PBEsol gives Sr₂SiO₄ (space group Fddd) a cell volume of 839.9 Å³ and a number of formula units Z of 8. r2SCAN predicts that NbNi₅Ga₄ (space group P4/nmm) has a conventional cell volume of 248.2 Å³, a number of formula units Z of 2 and a volume per atom of 12.41 Å³. PBEsol gives BaAu₂SnSeS₃ (space group P1) a conventional cell volume of 208.9 Å³, a number of formula units Z of 1 and a volume per atom of 26.11 Å³. PET-OMAD-S+D3(BJ) (machine-learned potential) predicts that YInSe₃ (space group R3m) has a conventional cell volume (hexagonal axes) of 400.6 Å³, a number of formula units Z of 3 and a volume per atom of 26.70 Å³. r2SCAN gives Y₃BiO₄Se₂ (space group Amm2) a cell volume V of 356.5 Å³ and a number of formula units Z of 2. r2SCAN predicts that NaRh₄As₃ (space group P4/mmm) has a cell volume V of 133.6 Å³ and a number of formula units Z of 1. r2SCANh predicts that Ba2BiScO6 (space group Fm-3m) has a volume of the conventional unit cell (40 atoms) of 583.6 Å³. r2SCAN gives Y₄SiPSe₂ (space group P2/m) a unit-cell volume of 193.3 Å³ and a number of formula units Z of 1.